Simulation summary

[DFT-PBE] SrAl2PbO6 (P4/mmm, tetragonal): cell volume (10 atoms) = 111.7 Å³
[r2SCAN+SOC] IrRuCu2Al4 (Cmm2, orthorhombic): cell volume = 211.6 Å³, number of atoms in the cell = 16, volume per atom = 13.23 Å³
[DFT-PBEsol] Yb2Pd5Pt (I4/mmm): cell volume (Z = 2) = 263.5 Å³, volume per atom = 16.47 Å³
[PET-OMAD-S+D3(BJ) (machine-learned potential)] Hf2ZrTiS4Se4 (P1, triclinic): cell volume (12 atoms) = 246.8 Å³